Simulation summary

CuGaSeTe (R3m) / rVV10 / volume of the conventional unit cell (hexagonal axes, 24 atoms): 610.1 Å³
Hf8Ru3Zn (P4/mmm) / MACE-MPA-0 (machine-learned potential) / volume of the conventional unit cell: 227.3 Å³ / number of formula units Z: 1